Calculated properties

Q: What does r2SCAN give for ZrNa<sub>2</sub>SeS<sub>2</sub> (space group C2/m, No. 12)?
A: The electron effective mass in a direction tilted 2 degrees from the a axis is 0.61 mₑ, the conduction-band effective mass at 2° from the normal to the (001) plane is 1.6 mₑ and the effective electron mass in the b direction is 2.5 mₑ.

Q: What does r2SCAN give for the (001) surface of SrSe<sub>2</sub>O<sub>5</sub> (strontium diselenite) (space group P-1, No. 2) (outermost layer O, subsurface Se, from the bulk band edges)?
A: The surface electron affinity (EA) is 3.14 eV.

Q: What does r2SCAN give for NbPdAuZn intermetallic (space group P4mm, No. 99)?
A: The wavelength of the dip in reflectivity is 450 nm and the reflectivity at the dip is 42 %.

Task: estimate the r2SCAN result for Zr<sub>3</sub>CrMn<sub>8</sub> intermetallic (space group P1, No. 1).
Answer: free-carrier plasma frequency 1.51 eV, Fermi velocity v<sub>F</sub> (rms) 1.49 ×10⁵ m/s, ρλ 34.8 ×10⁻¹⁶ Ω m², min. plasma freq. 1.19 eV, largest principal plasma frequency 1.73 eV and ρ × λ (best axis) 27.7 ×10⁻¹⁶ Ω m²

Task: estimate the r2SCAN+U result for CuMg<sub>30</sub>FeO<sub>32</sub> (copper magnesium iron oxide) (space group P4/mmm, No. 123).
Answer: bulk modulus B 167 GPa

Q: What does HSE06 give for C-site S in Nb<sub>3</sub>TiCN<sub>3</sub> (space group Pm-3m, No. 221) (1 in 4) (remark: doubtful: it includes the strain energy of another functional's geometry)?
A: The substitution energy E<sub>sub</sub> is 1.27 eV.

Task: estimate the r2SCAN with HSE06 band edges result for H at an interstitial site in AlScCO (space group P6<sub>3</sub>mc, No. 186) (in the growth that favours it most).
Answer: defect formation energy ΔH<sub>D</sub>,q (q = +1, E<sub>F</sub> = E<sub>V</sub>) 0.24 eV and defect formation energy ΔH<sub>D</sub>,q (q = -1, E<sub>F</sub> = E<sub>V</sub>) 3.67 eV

Task: estimate the r2SCAN+rVV10 result for InAsSe (space group Pnma, No. 62).
Answer: In-projected mean phonon frequency 119 cm^-1, As-projected mean phonon frequency 152 cm^-1 and Se-projected mean phonon frequency 140 cm^-1